compound, symmetry, case, method, remark, result
silver pyrosulfate, No. 2, conduction-band electrons, r²SCAN with spin–orbit coupling, -, absolute Seebeck coefficient S(T = 600 K) at doping level N = 1e+18 cm⁻³ -496 μV K⁻¹; absolute Seebeck coefficient S(T = 600 K) at doping level N = 1e+19 cm⁻³ -300 μV K⁻¹; absolute Seebeck coefficient S(T = 600 K) at doping level N = 1e+20 cm⁻³ -125 μV K⁻¹
YRh3Si2, No. 74, conduction-band electrons, r²SCAN with spin–orbit coupling, "The undoped crystal's own electrons and holes change the coefficient by 10 μV/K or more up to 10²¹ per cm³ at 300 K, up to 10²¹ at 600 K and up to 10²¹ at 900 K, and the second set's often at heavier doping and lower temperature too. Those values, of which some even have their sign reversed, hang on the overlap, and on giving electrons and holes the same relaxation time", absolute Seebeck coefficient S(T = 600 K) at doping level N = 1e+18 cm⁻³ 14 μV K⁻¹; absolute Seebeck coefficient S(T = 600 K) at doping level N = 1e+19 cm⁻³ 14 μV K⁻¹; absolute Seebeck coefficient S(T = 600 K) at doping level N = 1e+20 cm⁻³ 13 μV K⁻¹; absolute Seebeck coefficient S(T = 600 K) at doping level N = 1e+21 cm⁻³ 3 μV K⁻¹
Sr3Ga2O6, I4/mmm, holes, HSE06 with spin–orbit coupling, -, absolute Seebeck coefficient S(T = 600 K) at doping level N = 1e+18 cm⁻³ 658 μV K⁻¹; absolute Seebeck coefficient S(T = 600 K) at doping level N = 1e+19 cm⁻³ 460 μV K⁻¹; absolute Seebeck coefficient S(T = 600 K) at doping level N = 1e+20 cm⁻³ 269 μV K⁻¹; absolute Seebeck coefficient S(T = 600 K) at doping level N = 1e+21 cm⁻³ 125 μV K⁻¹
ordered ZnSe0.8S0.2, No. 156, conduction-band electrons, r²SCAN with spin–orbit coupling, -, absolute Seebeck coefficient S(T = 600 K) at doping level N = 1e+18 cm⁻³ -335 μV K⁻¹; absolute Seebeck coefficient S(T = 600 K) at doping level N = 1e+19 cm⁻³ -150 μV K⁻¹; absolute Seebeck coefficient S(T = 600 K) at doping level N = 1e+20 cm⁻³ -53 μV K⁻¹
Be2Sn2AsP3, No. 5, p-type carriers, r²SCAN with spin–orbit coupling, "The undoped crystal's own electrons and holes change the coefficient by 10 μV/K or more up to 10¹⁸ per cm³ at 900 K, and the second set's often at heavier doping and lower temperature too. Those values hang on the gap, and on giving electrons and holes the same relaxation time. r2SCAN usually makes a gap too narrow. HSE06 gives these bands a gap of 1.44 eV", absolute Seebeck coefficient S(T = 600 K) at doping level N = 1e+18 cm⁻³ 537 μV K⁻¹; absolute Seebeck coefficient S(T = 600 K) at doping level N = 1e+19 cm⁻³ 344 μV K⁻¹; absolute Seebeck coefficient S(T = 600 K) at doping level N = 1e+20 cm⁻³ 183 μV K⁻¹; absolute Seebeck coefficient S(T = 600 K) at doping level N = 1e+21 cm⁻³ 76 μV K⁻¹
LiBeAs, No. 129, p-type carriers, r²SCAN with spin–orbit coupling, -, absolute Seebeck coefficient S(T = 600 K) at doping level N = 1e+18 cm⁻³ 617 μV K⁻¹; absolute Seebeck coefficient S(T = 600 K) at doping level N = 1e+19 cm⁻³ 420 μV K⁻¹; absolute Seebeck coefficient S(T = 600 K) at doping level N = 1e+20 cm⁻³ 230 μV K⁻¹; absolute Seebeck coefficient S(T = 600 K) at doping level N = 1e+21 cm⁻³ 76 μV K⁻¹
Hg4Te3Se, Pmn21, electrons, r²SCAN with spin–orbit coupling, "The undoped crystal's own electrons and holes change the coefficient by 10 μV/K or more up to 10¹⁸ per cm³ at 300 K, up to 10¹⁹ at 600 K and up to 10¹⁹ at 900 K, and the second set's often at heavier doping and lower temperature too. Those values hang on the gap, and on giving electrons and holes the same relaxation time. r2SCAN usually makes a gap too narrow. HSE06 gives these bands no gap", absolute Seebeck coefficient S(T = 600 K) at doping level N = 1e+18 cm⁻³ -75 μV K⁻¹; absolute Seebeck coefficient S(T = 600 K) at doping level N = 1e+19 cm⁻³ -95 μV K⁻¹; absolute Seebeck coefficient S(T = 600 K) at doping level N = 1e+20 cm⁻³ -44 μV K⁻¹
Bi3In3S8, No. 166, conduction-band electrons, r²SCAN with spin–orbit coupling, "The undoped crystal's own electrons and holes change the coefficient by 10 μV/K or more up to 10²⁰ per cm³ at 300 K, up to 10²¹ at 600 K and up to 10²¹ at 900 K, and the second set's often at heavier doping and lower temperature too. Those values hang on the overlap, and on giving electrons and holes the same relaxation time. r2SCAN can close a real gap. HSE06 gives these bands no gap", absolute Seebeck coefficient S(T = 600 K) at doping level N = 1e+18 cm⁻³ -4 μV K⁻¹; absolute Seebeck coefficient S(T = 600 K) at doping level N = 1e+19 cm⁻³ -4 μV K⁻¹; absolute Seebeck coefficient S(T = 600 K) at doping level N = 1e+20 cm⁻³ -4 μV K⁻¹; absolute Seebeck coefficient S(T = 600 K) at doping level N = 1e+21 cm⁻³ 0 μV K⁻¹
GaAlO3, No. 33, p-type carriers, HSE06 with spin–orbit coupling, "The holes are so heavy that they may hop rather than move in bands, which the calculation assumes", absolute Seebeck coefficient S(T = 600 K) at doping level N = 1e+18 cm⁻³ 823 μV K⁻¹; absolute Seebeck coefficient S(T = 600 K) at doping level N = 1e+19 cm⁻³ 624 μV K⁻¹; absolute Seebeck coefficient S(T = 600 K) at doping level N = 1e+20 cm⁻³ 426 μV K⁻¹; absolute Seebeck coefficient S(T = 600 K) at doping level N = 1e+21 cm⁻³ 226 μV K⁻¹
AsPO4, No. 62, conduction-band electrons, HSE06 with spin–orbit coupling, -, absolute Seebeck coefficient S(T = 600 K) at doping level N = 1e+18 cm⁻³ -720 μV K⁻¹; absolute Seebeck coefficient S(T = 600 K) at doping level N = 1e+19 cm⁻³ -522 μV K⁻¹; absolute Seebeck coefficient S(T = 600 K) at doping level N = 1e+20 cm⁻³ -325 μV K⁻¹; absolute Seebeck coefficient S(T = 600 K) at doping level N = 1e+21 cm⁻³ -137 μV K⁻¹
Sr2C3, No. 43, conduction-band electrons, HSE06 with spin–orbit coupling, -, absolute Seebeck coefficient S(T = 600 K) at doping level N = 1e+18 cm⁻³ -715 μV K⁻¹; absolute Seebeck coefficient S(T = 600 K) at doping level N = 1e+19 cm⁻³ -517 μV K⁻¹; absolute Seebeck coefficient S(T = 600 K) at doping level N = 1e+20 cm⁻³ -319 μV K⁻¹; absolute Seebeck coefficient S(T = 600 K) at doping level N = 1e+21 cm⁻³ -126 μV K⁻¹
Zn4InGaO7, No. 194, p-type carriers, r²SCAN with spin–orbit coupling, -, absolute Seebeck coefficient S(T = 600 K) at doping level N = 1e+18 cm⁻³ 740 μV K⁻¹; absolute Seebeck coefficient S(T = 600 K) at doping level N = 1e+19 cm⁻³ 541 μV K⁻¹; absolute Seebeck coefficient S(T = 600 K) at doping level N = 1e+20 cm⁻³ 343 μV K⁻¹; absolute Seebeck coefficient S(T = 600 K) at doping level N = 1e+21 cm⁻³ 148 μV K⁻¹
Al2GeS, No. 122, p-type carriers, r²SCAN with spin–orbit coupling, -, absolute Seebeck coefficient S(T = 600 K) at doping level N = 1e+18 cm⁻³ 756 μV K⁻¹; absolute Seebeck coefficient S(T = 600 K) at doping level N = 1e+19 cm⁻³ 558 μV K⁻¹; absolute Seebeck coefficient S(T = 600 K) at doping level N = 1e+20 cm⁻³ 363 μV K⁻¹; absolute Seebeck coefficient S(T = 600 K) at doping level N = 1e+21 cm⁻³ 189 μV K⁻¹
YPtAs, P63/mmc, holes, r²SCAN with spin–orbit coupling, "The undoped crystal's own electrons and holes change the coefficient by 10 μV/K or more up to 10²¹ per cm³ at 300 K, up to 10²¹ at 600 K and up to 10²¹ at 900 K, and the second set's often at heavier doping and lower temperature too. Those values, of which some even have their sign reversed, hang on the overlap, and on giving electrons and holes the same relaxation time. r2SCAN can close a real gap", absolute Seebeck coefficient S(T = 600 K) at doping level N = 1e+18 cm⁻³ -13 μV K⁻¹; absolute Seebeck coefficient S(T = 600 K) at doping level N = 1e+19 cm⁻³ -13 μV K⁻¹; absolute Seebeck coefficient S(T = 600 K) at doping level N = 1e+20 cm⁻³ -14 μV K⁻¹; absolute Seebeck coefficient S(T = 600 K) at doping level N = 1e+21 cm⁻³ -15 μV K⁻¹
strontium diselenite, No. 2, conduction-band electrons, HSE06 with spin–orbit coupling, -, absolute Seebeck coefficient S(T = 600 K) at doping level N = 1e+18 cm⁻³ -701 μV K⁻¹; absolute Seebeck coefficient S(T = 600 K) at doping level N = 1e+19 cm⁻³ -503 μV K⁻¹; absolute Seebeck coefficient S(T = 600 K) at doping level N = 1e+20 cm⁻³ -305 μV K⁻¹; absolute Seebeck coefficient S(T = 600 K) at doping level N = 1e+21 cm⁻³ -114 μV K⁻¹
K3Si(NO3)F6, P63/mmc, electrons, HSE06 with spin–orbit coupling, "The electrons are so heavy that they may hop rather than move in bands, which the calculation assumes", absolute Seebeck coefficient S(T = 600 K) at doping level N = 1e+18 cm⁻³ -734 μV K⁻¹; absolute Seebeck coefficient S(T = 600 K) at doping level N = 1e+19 cm⁻³ -535 μV K⁻¹; absolute Seebeck coefficient S(T = 600 K) at doping level N = 1e+20 cm⁻³ -337 μV K⁻¹; absolute Seebeck coefficient S(T = 600 K) at doping level N = 1e+21 cm⁻³ -139 μV K⁻¹
K2SrCr2O8, No. 166, p-type carriers, HSE06 with spin–orbit coupling, -, absolute Seebeck coefficient S(T = 600 K) at doping level N = 1e+18 cm⁻³ 755 μV K⁻¹; absolute Seebeck coefficient S(T = 600 K) at doping level N = 1e+19 cm⁻³ 557 μV K⁻¹; absolute Seebeck coefficient S(T = 600 K) at doping level N = 1e+20 cm⁻³ 360 μV K⁻¹; absolute Seebeck coefficient S(T = 600 K) at doping level N = 1e+21 cm⁻³ 175 μV K⁻¹
CsLaS2, No. 166, p-type carriers, r²SCAN with spin–orbit coupling, -, absolute Seebeck coefficient S(T = 600 K) at doping level N = 1e+18 cm⁻³ 801 μV K⁻¹; absolute Seebeck coefficient S(T = 600 K) at doping level N = 1e+19 cm⁻³ 603 μV K⁻¹; absolute Seebeck coefficient S(T = 600 K) at doping level N = 1e+20 cm⁻³ 406 μV K⁻¹; absolute Seebeck coefficient S(T = 600 K) at doping level N = 1e+21 cm⁻³ 216 μV K⁻¹
CaInAlF6, P312, electrons, r²SCAN with spin–orbit coupling, -, absolute Seebeck coefficient S(T = 600 K) at doping level N = 1e+18 cm⁻³ -678 μV K⁻¹; absolute Seebeck coefficient S(T = 600 K) at doping level N = 1e+19 cm⁻³ -480 μV K⁻¹; absolute Seebeck coefficient S(T = 600 K) at doping level N = 1e+20 cm⁻³ -284 μV K⁻¹; absolute Seebeck coefficient S(T = 600 K) at doping level N = 1e+21 cm⁻³ -110 μV K⁻¹
Ag5(PO4)F2, Amm2, electrons, r²SCAN with spin–orbit coupling, "The undoped crystal's own electrons and holes change the coefficient by 10 μV/K or more up to 10¹⁹ per cm³ at 600 K and up to 10¹⁹ at 900 K, and the second set's often at heavier doping and lower temperature too. Those values hang on the gap, and on giving electrons and holes the same relaxation time. r2SCAN usually makes a gap too narrow. HSE06 gives these bands a gap of 1.47 eV", absolute Seebeck coefficient S(T = 600 K) at doping level N = 1e+18 cm⁻³ -206 μV K⁻¹; absolute Seebeck coefficient S(T = 600 K) at doping level N = 1e+19 cm⁻³ -258 μV K⁻¹; absolute Seebeck coefficient S(T = 600 K) at doping level N = 1e+20 cm⁻³ -118 μV K⁻¹
t-zirconia, -, p-type carriers, r²SCAN with spin–orbit coupling, -, absolute Seebeck coefficient S(T = 600 K) at doping level N = 1e+18 cm⁻³ 856 μV K⁻¹; absolute Seebeck coefficient S(T = 600 K) at doping level N = 1e+19 cm⁻³ 658 μV K⁻¹; absolute Seebeck coefficient S(T = 600 K) at doping level N = 1e+20 cm⁻³ 460 μV K⁻¹; absolute Seebeck coefficient S(T = 600 K) at doping level N = 1e+21 cm⁻³ 266 μV K⁻¹
Li4Ba3Sn8, No. 12, p-type carriers, r²SCAN with spin–orbit coupling, "The undoped crystal's own electrons and holes change the coefficient by 10 μV/K or more up to 10²⁰ per cm³ at 300 K, up to 10²¹ at 600 K and up to 10²¹ at 900 K, and the second set's often at heavier doping and lower temperature too. Those values, of which some even have their sign reversed, hang on the overlap, and on giving electrons and holes the same relaxation time. r2SCAN can close a real gap. HSE06 gives these bands no gap", absolute Seebeck coefficient S(T = 600 K) at doping level N = 1e+18 cm⁻³ -45 μV K⁻¹; absolute Seebeck coefficient S(T = 600 K) at doping level N = 1e+19 cm⁻³ -45 μV K⁻¹; absolute Seebeck coefficient S(T = 600 K) at doping level N = 1e+20 cm⁻³ -42 μV K⁻¹; absolute Seebeck coefficient S(T = 600 K) at doping level N = 1e+21 cm⁻³ 38 μV K⁻¹
tetragonal palladium sulfide, -, conduction-band electrons, HSE06 with spin–orbit coupling, -, absolute Seebeck coefficient S(T = 600 K) at doping level N = 1e+18 cm⁻³ -488 μV K⁻¹; absolute Seebeck coefficient S(T = 600 K) at doping level N = 1e+19 cm⁻³ -293 μV K⁻¹; absolute Seebeck coefficient S(T = 600 K) at doping level N = 1e+20 cm⁻³ -120 μV K⁻¹
ordered InAs0.25P0.75, No. 38, conduction-band electrons, r²SCAN with spin–orbit coupling, -, absolute Seebeck coefficient S(T = 600 K) at doping level N = 1e+18 cm⁻³ -244 μV K⁻¹; absolute Seebeck coefficient S(T = 600 K) at doping level N = 1e+19 cm⁻³ -96 μV K⁻¹